DFT results

intermetallic MgScIrRh [F-43m, No. 216]; DFT (r2SCAN); unit cell volume: 251.0 Å³; number of atoms in the cell: 16
LaVO4 [I41/a]; hybrid DFT (HSE06); unit cell volume (Z = 4): 321.2 Å³